First-principles data

Si on C's site next to interstitial N in 4H-SiC (P63mc) was studied in r²SCAN (remark: Si_C–N_i(0) is lower with its parts further apart; Si_C–N_i can rearrange into a lower defect), where its metastable E(1+/0) - E_VBM equals 1.80 eV and its metastable E(0/1-) - E_VBM equals 1.96 eV.
C12H6O4S4 (#14) was studied in r2SCAN+rVV10 shifted to the HSE06 gap, where its calculated E_onset − E_g equals 0.22 eV, its direct absorption onset at α = 10 μm⁻¹ equals 2.06 eV and its ideal solar cell efficiency η (thickness L = 0.5 μm, direct absorption) equals 17.2 %.